Computed values

Compound & Space group & Case & Functional & Remark & Result \\
\hline
HfTi$_4$Ni & P4/mmm & - & r²SCAN & - & interband ε2 (3 eV) 15; interband ε2 (5 eV) 8.4 \\
HoY3 & P63/mmc & - & r²SCAN & - & density 5.39 g/cm³; energy above competing phases 2 meV/atom; states at Fermi level 0.87 per eV per atom \\
LuCoH3 & Cmcm & - & r²SCAN & - & largest spin moment within a sphere 0.98 μB \\
MnPSe$_3$ & C2/m & - & r2SCAN+rVV10 & - & elastic constant (C44) 7.5 GPa; elastic constant (C55) 7.1 GPa; elastic constant (C66) 31.6 GPa; elastic constant (C15) 1.1 GPa; elastic constant (C25) -1.3 GPa; elastic constant (C35) -0.2 GPa \\
Cr3Au5 & Cmmm & +3% biaxial strain in the (001) plane & vdW-DF2 & not the ground state & theoretical band gap 0.0 eV \\
Ba5Mg4In4 & I4/m & - & r²SCAN & elastically unstable & density 4.47 g/cm³ \\
Zr$_2$OsPtBi$_2$ & I$\bar{4}$2d & - & r²SCAN & - & volume 23 Å³ per atom \\
AgTlInAlF$_6$ & F$\bar{4}$3m & - & rMS-RPBEl & - & volume 17 Å³ per atom \\
ZrTiS6 & Pm & - & r2SCAN+D3(BJ)-ATM & - & theoretical smallest direct gap 0.894 eV \\
ordered HgGeAs0.5P1.5 & C2 & V_{Ge}, growth conditions most conducive to defect formation & r2SCAN with HSE06 band edges & - & formation energy with Fermi level at valence band top (charge +2) 1.22 eV; formation energy with Fermi level at valence band top (charge 0) 1.10 eV; formation energy with Fermi level at valence band top (charge -1) 2.18 eV; formation energy with Fermi level at valence band top (charge -2) 2.89 eV \\
PbCd2STe2 & Imm2 & - & GGA-PBEsol & - & mean electron mass 0.38 electron masses \\
Ti4W2Ge5 & Ibam & - & r²SCAN & - & reflectance (450 nm) 47 %; reflectance (550 nm) 49 %; reflectance (633 nm) 52 %; reflectance (650 nm) 52 % \\
BiInS3 & P21/m & Co on In's site & r2SCAN+rVV10 with HSE06 band edges & - & unpaired electrons (charge +3) 1; unpaired electrons (charge +2) 0.00; unpaired electrons (charge 0) 0.00; unpaired electrons (charge -1) 3; unpaired electrons (charge -2) 2 \\
Pd$_3$InP & P1 & - & r²SCAN & - & volume 17 Å³ per atom \\
Ca$_2$AgZn$_3$Al$_4$ & P$\bar{4}$m2 & - & r²SCAN & - & field gradient Vzz (Ca) 1.01 ×10²¹ V/m²; field gradient's asymmetry (Ca) 0.27; quadrupole coupling size (Ca) 0.997 MHz; highest NQR line (Ca) 0.212 MHz; field gradient Vzz (Ag) -2.42 ×10²¹ V/m²; field gradient's asymmetry (Ag) 0.00 \\
ordered SrRhGe$_{0.5}$Si$_{0.5}$ & P4mm & - & r2SCAN+rVV10 & - & bulk modulus 40 GPa \\
ordered Hf$_{0.5}$Ti$_{0.5}$IrSb & Pm & - & HSE06 & - & theoretical least direct gap 1.86 eV; theoretical band gap with spin-orbit coupling 1.64 eV; theoretical least direct gap with spin-orbit coupling 1.74 eV \\
CsAt$_2$ & I4/mmm & - & r2SCAN+rVV10 & - & volume 55 Å³ per atom \\
Na$_6$ZrO$_5$ & I4mm & - & r²SCAN & - & electron mass (in the ab plane) 0.47 m_e; electron mass (along c) 0.50 m_e \\
(10$\bar{1}$0) Mg$_3$Y$_3$Pt$_2$Al surface & P$\bar{6}$2m & 12.9 Å film & r2SCAN+SOC & - & work function 3.2 eV \\
BaRhSi & P4/nmm & - & r2SCAN+rVV10 & - & log moment slope with log volume -2.12; hydrostatic bulk modulus 27.1 GPa \\
YScFe$_4$ & F$\bar{4}$3m & - & r²SCAN & - & volume 16 Å³ per atom \\
CrNi$_8$Ir$_2$ & C2/m & - & r²SCAN & - & magnetisation 0.17 T; spin polarisation at Fermi level -53 % \\
NbCuNi6 & Cmmm & -3% biaxial strain in the (001) plane, other dimensions held & GGA-PBEsol & - & lowest optical phonon at the zone centre (negative if imaginary) 114.0 cm⁻¹ \\